Computed values

| Formula | Symmetry | Functional | Result |
|---|---|---|---|
| hexagonal MoWS2Se2 | P-6m2, #187 | HSE06+D3(BJ) | unit-cell volume 106.5 Å³; number of atoms in the cell 6 |
| orthorhombic GaPtCa | Pnma, #62 | r²SCAN | unit-cell volume 237.6 Å³; number of atoms in the cell 12 |
| orthorhombic NbInO2Cl2 | Amm2, #38 | vdW-DF-cx | unit-cell volume (12 atoms) 254.8 Å³ |
| (H2SO4)2(N3S4)(HSO4) | P1 | PBE+D3 | unit-cell volume 376.6 Å³; number of atoms in the cell 27 |
| Na2LiInBr6 | R3 | LDA | unit-cell volume (hexagonal axes, 30 atoms) 803.9 Å³ |
| SrY2Ag2 | P4/mbm | r²SCAN | unit-cell volume 284.6 Å³; number of formula units Z 2; volume per atom 28.46 Å³ |
| rhombohedral AlIn2Y2N5 | R-3m, #166 | GGA-PBEsol | unit-cell volume (hexagonal axes, Z = 3) 372.0 Å³; volume per atom 12.40 Å³ |
| Na3Li3CoBr8 | R-3m | r²SCAN+U+rVV10 | unit-cell volume (hexagonal axes) 1069 Å³; number of formula units Z 3; volume per atom 23.76 Å³ |
| monoclinic AlInO3 | Cm, #8 | PW91 | unit-cell volume (Z = 4) 231.4 Å³; volume per atom 11.57 Å³ |
| hexagonal Ga4ScLa | P6/mmm, #191 | r²SCAN | unit-cell volume 122.0 Å³; number of formula units Z 1 |
| Sr2NiIn2Sn4 | I4/mmm | r²SCAN | unit-cell volume 470.0 Å³; number of atoms in the cell 18 |
| rhombohedral Nb4Ca3NaN8 | R-3m, #166 | r²SCAN | unit-cell volume (hexagonal axes) 575.5 Å³; number of formula units Z 3 |
| orthorhombic Mg5SrSi3 | Cmcm, #63 | r²SCAN | unit-cell volume 814.7 Å³; number of atoms in the cell 36; volume per atom 22.63 Å³ |
| trigonal In3AlGa4Sb8 | P3m1, #156 | MACE-MPA-0 (machine-learned potential) | unit-cell volume (16 atoms) 513.1 Å³ |
| Ca4PBiBr2 | P2/m | r²SCAN+SOC | unit-cell volume (Z = 1) 240.3 Å³; volume per atom 30.04 Å³ |
| BaPt2CuAu2 | Cccm | r²SCAN+SOC | unit-cell volume (Z = 4) 476.2 Å³ |
| bcc vanadium | - | RPBE | unit-cell volume (2 atoms) 27.84 Å³ |
| trigonal ZnAgNaS2 | P3m1, #156 | HSE | unit-cell volume 102.4 Å³; number of atoms in the cell 5 |
| cubic silicon | Ia-3, #206 | TPSS | unit-cell volume (16 atoms) 291.1 Å³; volume per atom 18.20 Å³ |
| tetragonal SnCoRh2 | I4/mmm, #139 | GGA-PBE | unit-cell volume (Z = 2) 119.0 Å³ |
| tetragonal ZnMgP2 | P4/mmm, #123 | GGA-PBEsol | unit-cell volume 67.64 Å³; number of formula units Z 1 |
| tetragonal GaAlZn2Y | P4/nmm, #129 | GGA-PBEsol | unit-cell volume 176.6 Å³; number of formula units Z 2 |
| Ag2AlBSe4 | I-4 | r²SCAN | unit-cell volume (16 atoms) 349.0 Å³ |
| monoclinic GaLiGe2Se6 | Cc, #9 | GGA-PBE | unit-cell volume 1182 Å³; number of atoms in the cell 40 |